formula  symmetry  system  theory  unpaired electron count at charge +2  unpaired electron count at charge +1  unpaired electron count at charge 0
tetragonal La2O2Te  I4/mmm  Te interstitial (Te_i)  r2SCAN with HSE06 band edges  0.00  1  0.00